Simulation summary

AuHgPd$_{2}$ [Fm-3m, #225] | DFT-r2SCAN | magnetic moment per formula unit 0.00 μB